Calculated properties

Li₇TaO₆ (R3), Mg_Li, 3a position with (x, y, z) = (0, 0, 0) by r2SCAN with HSE06 band edges (remark: further charges may be stable) => transition level above valence band (+1/0) 4.69 eV, transition level below conduction band (+1/0) 1.41 eV
CePuO5 (C2/c) by r2SCAN+U => magnetisation 0.21 T
zinc-blende GaP (F-43m), Te on P's site next to a vacancy of P by HSE06 (remark: Te_P–v_P can rearrange into a lower defect) => net spin moment (charge +2) 0 μB, net spin moment (charge 0) 0 μB
SrB₆ (Pm3̄m) by HSE06 + SOC => undoped conductivity over relaxation time (300 K) 0.0011 ×10¹⁸ per Ω m s, undoped conductivity over relaxation time (600 K) 0.16 ×10¹⁸ per Ω m s, undoped conductivity over relaxation time (900 K) 1.1 ×10¹⁸ per Ω m s
Fm-3m CaTe(100) on I4/mmm SrO2(001) by r2SCAN+rVV10 => work of separation 0.40 J/m², shortest distance across 2.48 Å, interface dipole 1.06 eV
Ba₃GeO₅ (R3m) by r2SCAN (remark: has imaginary modes) => most imaginary phonon frequency -47 cm-1, highest phonon frequency 763 cm-1
LaY₁₅Sc₄ (P4/mmm) by r2SCAN => states at the Fermi level 0.92 per eV per atom
Ca₂HgAs₂ (Cmc2₁) by r2SCAN+rVV10 => nearest neighbours (Hg–As) 2.66 Å, nearest neighbours (Ca–As) 2.92 Å